DFT results

| Formula | Functional | Remark | Result |
|---|---|---|---|
| hexagonal TaB₂(101̄1)/rhombohedral KYS₂(101̄4) | r2SCAN+rVV10 | this method failed a lab check: work of separation | work of separation 1.14 J/m² |
| tetragonal FeF₂(001)/tetragonal Na₂HgO₂(001), lattice match 2 | r2SCAN+rVV10 | - | work of separation 1.25 J/m²; shortest distance across 1.92 Å; interface dipole 2.32 eV |